DFT results

Crystal & Symmetry & Case & Method & Computed band gap Eg [eV] & experiment \\
\hline
trigonal SiGe & P-3m1, no. 164 & -0.75% biaxial strain in the (0001) plane & BEEF-vdW & 0.2 & Si0.5Ge0.5 (alloy, amorphous): optical gap 1.45 eV (film, hydrogenated a-Si,Ge:H, about 50 at.% Ge, glow discharge, Tauc plot) \\